Computed values

C18H4N2O4 [P2_1/c, monoclinic] by r2SCAN+rVV10 shifted to the HSE06 gap => theoretical absorption onset relative to the band gap 0.11 eV, direct absorption onset at α = 10 μm⁻¹ 3.06 eV, direct-transition absorption coefficient α(589 nm) 0.00 per μm, ideal solar cell efficiency for a 0.5 μm thick absorber with direct absorption only 11.6 %
Ag4ClF3 [Pmmn, orthorhombic] by r2SCAN shifted to the HSE06 gap => theoretical absorption onset relative to the band gap 2.05 eV, direct absorption onset at α = 10 μm⁻¹ 3.95 eV, direct-transition absorption coefficient α(589 nm) 0.00 per μm, ideal solar cell efficiency for a 0.5 μm thick absorber with direct absorption only 1.0 %
IrK2Te3O12 [C2/m, monoclinic] by r2SCAN shifted to the HSE06 gap => theoretical absorption onset relative to the band gap 0.23 eV, direct absorption onset at α = 10 μm⁻¹ 2.37 eV, direct-transition absorption coefficient α(589 nm) 2.7 per μm, ideal solar cell efficiency for a 0.5 μm thick absorber with direct absorption only 21.1 %
Pu2UK2S6 [C2/m, monoclinic] by r2SCAN+rVV10 shifted to the HSE06 gap => theoretical absorption onset relative to the band gap 0.30 eV, direct absorption onset at α = 10 μm⁻¹ 2.79 eV, direct-transition absorption coefficient α(589 nm) 0.00 per μm, ideal solar cell efficiency for a 0.5 μm thick absorber with direct absorption only 10.2 %
PdCs2I2Br2 [Pmm2, orthorhombic] by r2SCAN+rVV10 shifted to the HSE06 gap => theoretical absorption onset relative to the band gap 0.78 eV, direct absorption onset at α = 10 μm⁻¹ 3.09 eV, direct-transition absorption coefficient α(589 nm) 0.00 per μm, ideal solar cell efficiency for a 0.5 μm thick absorber with direct absorption only 4.6 %
W3MoTe8 [P-6m2] by r2SCAN shifted to the HSE06 gap + SOC => theoretical absorption onset relative to the band gap 0.19 eV, direct absorption onset at α = 10 μm⁻¹ 1.68 eV, direct-transition absorption coefficient α(589 nm) 26 per μm, ideal solar cell efficiency for a 0.5 μm thick absorber with direct absorption only 26.5 %
Zn2TeSe [P-4m2, tetragonal] by r2SCAN+rVV10 shifted to the HSE06 gap => theoretical absorption onset relative to the band gap 0.07 eV, direct absorption onset at α = 10 μm⁻¹ 3.48 eV, direct-transition absorption coefficient α(589 nm) 1.3 per μm, ideal solar cell efficiency for a 0.5 μm thick absorber with direct absorption only 20.4 %
ZnAcGeH [P3m1, trigonal] by r2SCAN shifted to the HSE06 gap => theoretical absorption onset relative to the band gap 0.91 eV, direct absorption onset at α = 10 μm⁻¹ 1.94 eV, direct-transition absorption coefficient α(589 nm) 49 per μm, ideal solar cell efficiency for a 0.5 μm thick absorber with direct absorption only 9.6 %
Ba2LaNpS6 [P21/c] by r2SCAN+rVV10 shifted to the HSE06 gap => theoretical absorption onset relative to the band gap 0.09 eV, direct absorption onset at α = 10 μm⁻¹ 2.49 eV, direct-transition absorption coefficient α(589 nm) 2.9 per μm, ideal solar cell efficiency for a 0.5 μm thick absorber with direct absorption only 21.4 %
BiNa2Cs4Sb [P-6m2, hexagonal] by r2SCAN+rVV10 shifted to the HSE06 gap => theoretical absorption onset relative to the band gap 0.32 eV, direct absorption onset at α = 10 μm⁻¹ 1.74 eV, direct-transition absorption coefficient α(589 nm) 30 per μm, ideal solar cell efficiency for a 0.5 μm thick absorber with direct absorption only 21.2 %
C16H12N2NiO8S4 [P-1, triclinic] by r2SCAN+rVV10 shifted to the HSE06 gap => theoretical absorption onset relative to the band gap 0.10 eV, direct absorption onset at α = 10 μm⁻¹ 2.83 eV, direct-transition absorption coefficient α(589 nm) 0.00 per μm, ideal solar cell efficiency for a 0.5 μm thick absorber with direct absorption only 8.1 %
PuK6Br8 [R-3, rhombohedral] by r2SCAN+rVV10 shifted to the HSE06 gap => theoretical absorption onset relative to the band gap 0.62 eV, direct absorption onset at α = 10 μm⁻¹ 2.32 eV, direct-transition absorption coefficient α(589 nm) 0.60 per μm, ideal solar cell efficiency for a 0.5 μm thick absorber with direct absorption only 17.6 %
OsBr2F2 [Cmmm, orthorhombic] by r2SCAN+rVV10 shifted to the HSE06 gap => theoretical absorption onset relative to the band gap 0.05 eV, direct absorption onset at α = 10 μm⁻¹ 2.89 eV, direct-transition absorption coefficient α(589 nm) 0.00 per μm, ideal solar cell efficiency for a 0.5 μm thick absorber with direct absorption only 11.8 %
OsRb2Br4Cl2 [C2/m, monoclinic] by r2SCAN+rVV10 shifted to the HSE06 gap => theoretical absorption onset relative to the band gap 0.49 eV, direct absorption onset at α = 10 μm⁻¹ 2.66 eV, direct-transition absorption coefficient α(589 nm) 3.7 per μm, ideal solar cell efficiency for a 0.5 μm thick absorber with direct absorption only 16.4 %
PdBi14Br16 [P-1, triclinic] by r2SCAN shifted to the HSE06 gap + SOC => theoretical absorption onset relative to the band gap 0.20 eV, direct absorption onset at α = 10 μm⁻¹ 2.03 eV, direct-transition absorption coefficient α(589 nm) 15 per μm, ideal solar cell efficiency for a 0.5 μm thick absorber with direct absorption only 27.6 %
Cs2NaInBi2 [Ibam] by r2SCAN+rVV10 shifted to the HSE06 gap => theoretical absorption onset relative to the band gap 0.23 eV, direct absorption onset at α = 10 μm⁻¹ 1.64 eV, direct-transition absorption coefficient α(589 nm) 23 per μm, ideal solar cell efficiency for a 0.5 μm thick absorber with direct absorption only 22.1 %
K2BaThTe4 [P2/m] by r2SCAN+rVV10 shifted to the HSE06 gap => theoretical absorption onset relative to the band gap 0.73 eV, direct absorption onset at α = 10 μm⁻¹ 2.88 eV, direct-transition absorption coefficient α(589 nm) 0.00 per μm, ideal solar cell efficiency for a 0.5 μm thick absorber with direct absorption only 8.4 %
Cu2SrSe2 [I4/mmm, tetragonal] by r2SCAN shifted to the HSE06 gap => theoretical absorption onset relative to the band gap 0.04 eV, direct absorption onset at α = 10 μm⁻¹ 2.32 eV, direct-transition absorption coefficient α(589 nm) 9.1 per μm, ideal solar cell efficiency for a 0.5 μm thick absorber with direct absorption only 25.4 %
GaTl2NaBr4 [P2/m, monoclinic] by r2SCAN+rVV10 shifted to the HSE06 gap => theoretical absorption onset relative to the band gap 0.18 eV, direct absorption onset at α = 10 μm⁻¹ 3.44 eV, direct-transition absorption coefficient α(589 nm) 0.00 per μm, ideal solar cell efficiency for a 0.5 μm thick absorber with direct absorption only 13.6 %
Rb4AgAuBi2 [C2/m] by r2SCAN shifted to the HSE06 gap + SOC => theoretical absorption onset relative to the band gap 0.46 eV, direct absorption onset at α = 10 μm⁻¹ 1.87 eV, direct-transition absorption coefficient α(589 nm) 26 per μm, ideal solar cell efficiency for a 0.5 μm thick absorber with direct absorption only 20.5 %
Eu2H3Cl [P-3m1, trigonal] by r2SCAN shifted to the HSE06 gap => theoretical absorption onset relative to the band gap 0.37 eV, direct absorption onset at α = 10 μm⁻¹ 2.24 eV, direct-transition absorption coefficient α(589 nm) 7.8 per μm, ideal solar cell efficiency for a 0.5 μm thick absorber with direct absorption only 21.4 %
VTl2KSe4 [I-42m, tetragonal] by r2SCAN+rVV10 shifted to the HSE06 gap => theoretical absorption onset relative to the band gap 0.05 eV, direct absorption onset at α = 10 μm⁻¹ 2.44 eV, direct-transition absorption coefficient α(589 nm) 0.00 per μm, ideal solar cell efficiency for a 0.5 μm thick absorber with direct absorption only 17.7 %
AgYS2 [I4_1md, tetragonal] by r2SCAN shifted to the HSE06 gap => theoretical absorption onset relative to the band gap 1.35 eV, direct absorption onset at α = 10 μm⁻¹ 3.57 eV, direct-transition absorption coefficient α(589 nm) 0.00 per μm, ideal solar cell efficiency for a 0.5 μm thick absorber with direct absorption only 1.3 %
NbCs3F6 [P-1, triclinic] by r2SCAN shifted to the HSE06 gap => theoretical absorption onset relative to the band gap 1.87 eV, direct absorption onset at α = 10 μm⁻¹ 8.57 eV, direct-transition absorption coefficient α(589 nm) 0.00 per μm, ideal solar cell efficiency for a 0.5 μm thick absorber with direct absorption only 1.2 %
UIn3Y3Se8 [R-3m, rhombohedral] by r2SCAN+rVV10 shifted to the HSE06 gap => theoretical absorption onset relative to the band gap 0.55 eV, direct absorption onset at α = 10 μm⁻¹ 3.08 eV, direct-transition absorption coefficient α(589 nm) 1.5 per μm, ideal solar cell efficiency for a 0.5 μm thick absorber with direct absorption only 18.3 %
PtPdS2 [Pmna, orthorhombic] by r2SCAN shifted to the HSE06 gap => theoretical absorption onset relative to the band gap 0.17 eV, direct absorption onset at α = 10 μm⁻¹ 2.25 eV, direct-transition absorption coefficient α(589 nm) 2.6 per μm, ideal solar cell efficiency for a 0.5 μm thick absorber with direct absorption only 26.7 %
Rb2SrV3F12 [C2/m] by r2SCAN+U shifted to the HSE06 gap => theoretical absorption onset relative to the band gap 0.00 eV, direct absorption onset at α = 10 μm⁻¹ 1.09 eV, direct-transition absorption coefficient α(589 nm) 0.00 per μm, ideal solar cell efficiency for a 0.5 μm thick absorber with direct absorption only 14.1 %
LiPdCl4 [P21/c] by r2SCAN+rVV10 shifted to the HSE06 gap => theoretical absorption onset relative to the band gap 0.05 eV, direct absorption onset at α = 10 μm⁻¹ 2.09 eV, ideal solar cell efficiency for a 0.5 μm thick absorber with direct absorption only 21.5 %
EuRbPSe4 [P2_1/m, monoclinic] by r2SCAN+rVV10 shifted to the HSE06 gap => theoretical absorption onset relative to the band gap 0.07 eV, direct absorption onset at α = 10 μm⁻¹ 1.71 eV, direct-transition absorption coefficient α(589 nm) 15 per μm, ideal solar cell efficiency for a 0.5 μm thick absorber with direct absorption only 26.5 %
MoS2 [P-6m2, hexagonal] by r2SCAN+rVV10 shifted to the HSE06 gap => theoretical absorption onset relative to the band gap 0.56 eV, direct absorption onset at α = 10 μm⁻¹ 2.20 eV, direct-transition absorption coefficient α(589 nm) 2.0 per μm, ideal solar cell efficiency for a 0.5 μm thick absorber with direct absorption only 14.0 %
TiNa3Cl7 [Cm, monoclinic] by r2SCAN+rVV10 shifted to the HSE06 gap => theoretical absorption onset relative to the band gap 0.07 eV, direct absorption onset at α = 10 μm⁻¹ 2.87 eV, direct-transition absorption coefficient α(589 nm) 0.00 per μm, ideal solar cell efficiency for a 0.5 μm thick absorber with direct absorption only 8.0 %
Bi2AcO4Br [P4/mmm, tetragonal] by r2SCAN shifted to the HSE06 gap => theoretical absorption onset relative to the band gap 1.16 eV, direct absorption onset at α = 10 μm⁻¹ 3.92 eV, direct-transition absorption coefficient α(589 nm) 0.00 per μm, ideal solar cell efficiency for a 0.5 μm thick absorber with direct absorption only 2.6 %